Computed values

formula & space group & system & functional & remark & result \\
\hline
scandium digermanide & I4₁/amd, #141 & - & DFT-r2SCAN & - & ΔSC 0.26 meV; relative spread of the superconducting gap 35 %; London length λL 48 nm; ξ 350 nm; electronic specific heat coefficient γ including electron-phonon enhancement 4.2 mJ/(K² mol of formula units); N_↑(EF) + N_↓(EF) 0.39 per eV per atom \\
CaNi₂Pt₃ & P6/mmm, #191 & - & DFT-r2SCAN & The state that began with all its spins parallel has lost its moments, and lies 13 meV per spin above this order in r2SCAN, which is far less than parallel spins do in the model. So its spins don't follow the model, and none of these values can be relied on & antiferromagnetic ordering temperature 88 K; energy width of the spin-wave spectrum 130 meV \\
NiIrTeO₆ & P3̄1c, #163 & - & r2SCAN+U & - & per-atom electron population of the occupied Te(5p) states 1.3; normalized first moment of the occupied Te 5p projected density of states about EF -7.06 eV; per-atom electron population of the occupied O(2p) states 5.0; normalized first moment of the occupied O 2p projected density of states about EF -4.42 eV \\
TlHClBr & Cm, #8 & - & DFT-PBEsol & - & min. optical phonon freq. at Γ (imag. as negative) 58.82 1/cm \\
ordered ZnTe₀.₅Se₀.₅ & P4̄m2, #115 & Vac_Te & DFT-HSE06 & - & (0/2+) CTL above the VBM 0.93 eV; (0/2+) CTL below the CBM 1.06 eV; (2-/0) CTL above the VBM 1.66 eV; (2-/0) CTL below the CBM 0.32 eV \\
Ti6Pd5Sb & Cmmm & - & DFT-r2SCAN & - & plasma frequency 3.43 eV; square root of the mean-square Fermi velocity 3.16 ×10⁵ m/s; ρ0λ product 13.8 ×10⁻¹⁶ Ω m²; lowest free-carrier plasma energy 2.94 eV; largest intraband plasma frequency 3.70 eV; ρ × λ (best axis) 12.1 ×10⁻¹⁶ Ω m² \\
Y₆CO₃N₂ & C2/m, #12 & - & DFT-r2SCAN & - & principal EFG component Vzz at the C site 0.26 ×10²¹ V/m²; quadrupole asymmetry parameter for carbon 0.01; principal EFG component Vzz at the N site 0.76 ×10²¹ V/m²; quadrupole asymmetry parameter for nitrogen 0.01; absolute value of the nuclear quadrupole coupling constant of nitrogen 0.374 MHz; frequency of the uppermost N NQR line 0.281 MHz \\
La3Al2Ge4 & C2/m & - & DFT-r2SCAN & - & reflectance dip wavelength 500 nm; reflectance at the dip minimum 48 % \\
Fe₂Pt₂NiAuCu₂ & P4̄m2, #115 & periodic 1/1 multilayer & DFT-PBEsol & - & E_f -0.08 eV per atom \\
kesterite-type copper zinc silicon selenide & - & electrons & r2SCAN + spin-orbit coupling & - & peak thermoelectric power factor per relaxation time at 300 K for a thermopower magnitude of 100 μV/K or more 1.4 ×10¹⁰ W/(m K² s); peak thermoelectric power factor per relaxation time at 600 K for a thermopower magnitude of 100 μV/K or more 4.0 ×10¹⁰ W/(m K² s) \\
Nb3VO6(SO4)4 & P1 & - & r2SCAN with spin-orbit coupling & - & valence-band-edge spin splitting calculated with r²SCAN 4 meV; r2SCAN Rashba coefficient αR at the valence band maximum 0.05 eV Å; CB-edge spin splitting Δc from r2SCAN 0.000 meV; r2SCAN Rashba coefficient αR at the CBM 0.02 eV Å; valley splitting Δv of the valence band edge at the r²SCAN level 0.000 meV \\
BaCePb & P4/nmm, #129 & - & DFT-HSE06 & - & calculated band-gap energy 0.00 eV \\